Calculated properties

formula, space group, functional, shear elastic modulus [GPa], Young's modulus E [GPa], Poisson ratio, crystallographic density D_x [g/cm3], inverse volume compressibility [GPa], Ranganathan–Ostoja-Starzewski anisotropy index
Co4GeAs3, Pm, DFT (r2SCAN), 95.6, 242, 0.26, 8.51, 170, 0.31